DFT results

[r2SCAN] cubic Al2 C1 Co1 Ti3 in Fd-3m, cubic: distance to the convex hull = 16 meV/atom, cohesive energy of the solid = 5.47 eV per atom, density of states at the Fermi level = 0.97 per eV per atom, bare electronic specific heat coefficient γ = 15.96 mJ/(mol K²), calculated density = 4.84 g/cm^3
[r2SCAN] monoclinic Au1 Pd4 Se1 in C2/c, monoclinic: distance to the convex hull = 94 meV/atom, cohesive energy of the solid = 3.81 eV per atom, density of states at the Fermi level = 0.57 per eV per atom, bare electronic specific heat coefficient γ = 8.04 mJ/(mol K²), calculated density = 11.66 g/cm^3, ΔEf with SOC = -0.083 eV per atom
[r2SCAN+rVV10] monoclinic Ag5 Au1 Te4 in C2/m, monoclinic: distance to the convex hull = 72 meV/atom, cohesive energy of the solid = 2.98 eV per atom, density of states at the Fermi level = 0.31 per eV per atom, bare electronic specific heat coefficient γ = 7.3 mJ/(mol K²), calculated density = 8.00 g/cm^3, ΔEf with SOC = -0.003 eV per atom
[r2SCAN] cubic Al20 Cr2 Y1 in Fd-3m, cubic: isochoric molar heat capacity at 50 K = 76 J/(mol K), isochoric molar heat capacity at 100 K = 255 J/(mol K), isochoric molar heat capacity at 200 K = 446 J/(mol K), isochoric molar heat capacity at 298 K = 508 J/(mol K), isochoric molar heat capacity at 600 K = 557 J/(mol K), isochoric molar heat capacity at 1000 K = 568 J/(mol K)
[r2SCAN] hexagonal Ba2 In6 Pd3 in P-62m, hexagonal: distance to the convex hull = 63 meV/atom, cohesive energy of the solid = 3.38 eV per atom, density of states at the Fermi level = 0.45 per eV per atom, bare electronic specific heat coefficient γ = 11.6 mJ/(mol K²), calculated density = 7.39 g/cm^3
[r2SCAN] tetragonal Ge2 Pd9 Sn1 in P4/mmm, tetragonal: distance to the convex hull = 63 meV/atom, cohesive energy of the solid = 4.39 eV per atom, density of states at the Fermi level = 0.23 per eV per atom, bare electronic specific heat coefficient γ = 6.6 mJ/(mol K²), calculated density = 11.13 g/cm^3, ΔEf with SOC = -0.393 eV per atom
[r2SCAN] Sc3Pd5In in P63/mcm: distance to the convex hull = 60 meV/atom, cohesive energy of the solid = 4.73 eV per atom, density of states at the Fermi level = 0.45 per eV per atom, bare electronic specific heat coefficient γ = 9.54 mJ/(mol K²), calculated density = 8.31 g/cm^3
[r2SCAN] monoclinic Np1 O12 Rb2 Ru3 in P2, monoclinic: distance to the convex hull = 25 meV/atom, cohesive energy of the solid = 4.94 eV per atom, density of states at the Fermi level = 0.23 per eV per atom, bare electronic specific heat coefficient γ = 9.7 mJ/(mol K²), calculated density = 5.50 g/cm^3, ΔEf with SOC = -1.688 eV per atom